DFT results

| crystal | space group | method | result |
|---|---|---|---|
| SrMg2MoN4 | Pmn21 | r2SCAN meta-GGA | u<sub>rms</sub>(Sr) along a at 298 K 0.079 angstrom; root-mean-square displacement of strontium atoms along b at 298 K 0.105 angstrom; r.m.s. amplitude of thermal vibration of Sr along the c-axis at T = 298 K 0.087 angstrom; u<sub>rms</sub>(Mg) along a at 298 K 0.082 angstrom; root-mean-square displacement of magnesium atoms along b at 298 K 0.082 angstrom; r.m.s. amplitude of thermal vibration of Mg along the c-axis at T = 298 K 0.083 angstrom |
| Ba<sub>5</sub>Sm<sub>8</sub>Mn<sub>4</sub>O<sub>21</sub> | I4/m | r2SCAN+U | r.m.s. amplitude of thermal vibration of O along the c-axis at T = 298 K 0.095 angstrom; u<sub>rms</sub> of O perpendicular to c at 298 K 0.093 angstrom |
| PdPtF<sub>6</sub> | R-3 | r2SCAN meta-GGA | r.m.s. amplitude of thermal vibration of Pd along the c-axis at T = 298 K 0.088 angstrom; u<sub>rms</sub> of Pd perpendicular to c at 298 K 0.095 angstrom; r.m.s. amplitude of thermal vibration of Pt along the c-axis at T = 298 K 0.081 angstrom; u<sub>rms</sub> of Pt perpendicular to c at 298 K 0.088 angstrom; r.m.s. amplitude of thermal vibration of F along the c-axis at T = 298 K 0.128 angstrom; u<sub>rms</sub> of F perpendicular to c at 298 K 0.118 angstrom |
| w-boron monoarsenide | - | r2SCAN meta-GGA | r.m.s. amplitude of thermal vibration of B along the c-axis at T = 298 K 0.064 angstrom; u<sub>rms</sub> of B perpendicular to c at 298 K 0.064 angstrom; r.m.s. amplitude of thermal vibration of As along the c-axis at T = 298 K 0.053 angstrom; u<sub>rms</sub> of As perpendicular to c at 298 K 0.054 angstrom |
| SrCaMgSi<sub>2</sub>O<sub>7</sub> | P2<sub>1</sub> | r2SCAN meta-GGA | u<sub>rms</sub>(O) along a at 298 K 0.091 angstrom; root-mean-square displacement of oxygen atoms along b at 298 K 0.113 angstrom; r.m.s. amplitude of thermal vibration of O along the c-axis at T = 298 K 0.108 angstrom |